| Formula | Symmetry | Functional | Result |
|---|---|---|---|
| Ba8AgAu2N | Cmmm | r²SCAN | interband imaginary permittivity ε″ at 0.5 eV 41; interband imaginary permittivity ε″ at 0.75 eV 33; interband imaginary permittivity ε″ at 1 eV 25; interband imaginary permittivity ε″ at 1.25 eV 18; interband imaginary permittivity ε″ at 1.5 eV 13; interband imaginary permittivity ε″ at 2 eV 6.0 |
| Zr4MnCu3 | P4/mmm | r²SCAN | interband imaginary permittivity ε″ at 3 eV 12; interband imaginary permittivity ε″ at 5 eV 9.3 |
| SrCoAl4 | Pmma | r²SCAN | interband imaginary permittivity ε″ at 0.5 eV 16; interband imaginary permittivity ε″ at 0.75 eV 14; interband imaginary permittivity ε″ at 1 eV 16; interband imaginary permittivity ε″ at 1.25 eV 21; interband imaginary permittivity ε″ at 1.5 eV 24; interband imaginary permittivity ε″ at 2 eV 25 |
| La3Pt8Sn | R3m | r²SCAN | interband imaginary permittivity ε″ at 3 eV 17; interband imaginary permittivity ε″ at 5 eV 9.1 |